DFT results

Compound	Space group	Functional	Result
CuV	P4/mmm, No. 123	HSE06 hybrid DFT	cell volume V (Z = 1) 24.84 Å³; volume per atom 12.42 Å³
Pt2Ta	I4/mmm, No. 139	optB86b-vdW	cell volume V (Z = 2) 97.39 Å³